{"compound": "NaPtGa2", "space_group": "P-3m1", "method": "r2SCAN+rVV10", "cell volume [Å³]": 143.6, "number of atoms in the cell": 8, "volume per atom [Å³]": 17.95}
{"compound": "Sr₇Cu₁₆ZnO₂₄", "space_group": "P1, no. 1", "method": "r2SCAN", "unit cell volume [Å³]": 624.5, "number of atoms in the cell": 48}
{"compound": "Pd₄CuNiIn₆", "space_group": "I4/mmm, no. 139", "method": "HSE06", "unit cell volume [Å³]": 407.9, "number of formula units Z": 2, "volume per atom [Å³]": 16.99}
{"compound": "Mg3Pd3Zn2", "space_group": "Immm", "method": "mBEEF", "unit cell volume [Å³]": 243.8, "number of formula units Z": 2}
{"compound": "Rb₂BaSrI₆", "space_group": "R3, no. 146", "method": "SCAN+rVV10", "conventional cell volume (hexagonal axes) [Å³]": 1542, "number of formula units Z": 3, "volume per atom [Å³]": 51.40}
{"compound": "Hg2NF", "space_group": "R3m", "method": "PET-MAD-S 1.6 (machine-learned potential)", "conventional cell volume (hexagonal axes, 12 atoms) [Å³]": 231.7}
{"compound": "Al₃Co", "space_group": "Imm2, no. 44", "method": "WC", "cell volume (8 atoms) [Å³]": 109.3}
{"compound": "BaScO₃", "space_group": "Pm3̄m, no. 221", "method": "LDA+SOC", "cell volume [Å³]": 69.30, "number of atoms in the cell": 5}
{"compound": "Ge₃Si₂", "space_group": "R3m, no. 160", "method": "PBEsol", "volume of the conventional unit cell (hexagonal axes) [Å³]": 652.2, "number of formula units Z": 6}
{"compound": "Zr₈C₃N₂", "space_group": "C2/m, no. 12", "method": "r2SCAN", "conventional cell volume [Å³]": 407.2, "number of atoms in the cell": 26, "volume per atom [Å³]": 15.66}
{"compound": "CsTlO", "space_group": "P-1", "method": "MACE-MPA-0 (machine-learned potential)", "unit-cell volume (6 atoms) [Å³]": 176.9}
{"compound": "Be3ZnSSe3", "space_group": "R3m", "method": "r2SCAN+rVV10", "cell volume (hexagonal axes) [Å³]": 423.0, "number of atoms in the cell": 24}
{"compound": "LaPtH₅", "space_group": "Pmc2₁, no. 26", "method": "r2SCAN", "unit cell volume (Z = 2) [Å³]": 146.6}
{"compound": "RePdAs", "space_group": "P6̄2m, no. 189", "method": "PBEsol", "unit cell volume [Å³]": 132.2, "number of atoms in the cell": 9}
{"compound": "tetragonal barium titanium oxide", "method": "r2SCAN+SOC", "cell volume V (Z = 1) [Å³]": 64.90}
{"compound": "Pt₃Cu₂", "space_group": "R3̄m, no. 166", "method": "r2SCAN+SOC", "cell volume (hexagonal axes, 15 atoms) [Å³]": 209.6, "volume per atom [Å³]": 13.98}